## MoO3-II, Cd incorporated on the Mo sublattice (Cd_Mo), substitution level 1/8
r²SCAN results
remark: doubtful: it includes the strain energy of another functional's geometry
substitution energy: 10.4 eV

## LaPtAs (P6_3/mmc), Ag incorporated on the Pt sublattice (Ag_Pt), substitution level 1/8
PET-OMat-S (machine-learned potential) results
substitution energy: 1.4 eV

## YSc4In3N8 (Pm), O incorporated on the N sublattice (O_N) (site 5 of 8), substitution level 1/16
r²SCAN results
substitution energy: -2.3 eV

## Y3SnTe2 (C2/m), Bi substituting for Y (site 2 of 2), 1 in 15
GGA-PBEsol results
substitution energy: 2.6 eV

## GeSi5 (Amm2), Ga substituting for Ge, 1 in 12
GGA-PBEsol results
substitution energy: 0.3 eV

## double perovskite Ba2LuTaO6, La incorporated on the Ba sublattice (La_Ba), substitution level 1/8
GGA-PBEsol results
remark: doubtful
substitution energy: 1.0 eV

## fluorite-type PtSn2 (Fm-3m), Ta incorporated on the Sn sublattice (Ta_Sn), substitution level 1/16
r2SCAN+rVV10+SOC results
remark: doubtful
substitution energy: 0.3 eV

## AlN, Au incorporated on the Al sublattice (Au_Al), substitution level 1/36
PET-OMat-S (machine-learned potential) results
substitution energy: 7.8 eV

## LaAu3Ge (P1), Sb incorporated on the Ge sublattice (Sb_Ge), substitution level 1/7
optPBE-vdW results
remark: doubtful: it includes the strain energy of another functional's geometry
substitution energy: 0.2 eV

## MgCu2SiS4 (Pmn2_1), Pb incorporated on the Si sublattice (Pb_Si), substitution level 1/4
r²SCAN results
substitution energy: 2.1 eV

## Y3Pd2Cu (P-3m1), Ag substituting for Pd (site 3 of 3), 1 in 12
r²SCAN results
substitution energy: 1.2 eV

## La3TiAlS7 (P6_3), Cl incorporated on the S sublattice (Cl_S) (site 3 of 3), substitution level 1/14
HSE06 results
remark: doubtful: the cells may be in different spin or electronic states, so their differences needn't come from the stated change
substitution energy: 0.2 eV

## MnSe (Amm2), Sb incorporated on the Se sublattice (Sb_Se) (5-fold site), substitution level 1/12
GGA-PBEsol results
remark: doubtful
substitution energy: 1.6 eV

## L10 AuCu (P4/mmm), W substituting for Cu, 1 in 16
LDA results
remark: doubtful: it includes the strain energy of another functional's geometry
substitution energy: 2.0 eV

## ZnSnPSb (I212121), O substituting for P, 1 in 8
HSE06 results
substitution energy: -0.1 eV

## YRu2Ga2B (P4/mmm), Mn incorporated on the Ru sublattice (Mn_Ru), substitution level 1/8
r²SCAN results
substitution energy: 1.2 eV